## CuLa3O5 in C2/m
r²SCAN results
magnetic moment: 0.00 μB/formula unit

## Ag6TlTe2 in P4/mmm
r²SCAN results
magnetic moment: 0.00 μB/formula unit

## Cu3NiCo in R3m
r2SCAN+rVV10 results
magnetic moment: 2.15 μB/formula unit

## NpPd2Si2 in I4/mmm
WC results
total spin moment: 0.00 μB/formula unit